Compound; Space group; System; Functional; HSE06 conduction-band effective mass in the light-mass direction [m_e]; HSE06 electron effective mass along the heaviest direction [m_e]; n-type DOS effective mass md* at the HSE06 level [m_e]; Assured electron density-of-states effective mass (HSE06) [m_e]; HSE06 conduction-band complexity factor; Assured HSE06 conduction-band complexity factor
Sb2Se2S; R-3m; carriers: electrons; HSE06; 0.13; 0.39; 0.17; 0.17; 1; 1